{"formula": "Mg15Te4Se11", "sg": "#4", "xc": "r²SCAN", "incompressibility [GPa]": 46}